Calculated properties

Compound	Symmetry	Method	Result
BaGeS2	Pmc2_1, No. 26	r2SCAN+rVV10	electron effective mass along b 0.43 mₑ; electron m* (∥ a) 0.52 mₑ; c-axis electron effective mass 0.59 mₑ
Rb2MnBr4	I4/mmm, No. 139	r2SCAN+U+rVV10	effective mass of conduction electrons within the a–b plane 0.39 mₑ; c-axis electron effective mass 1.1 mₑ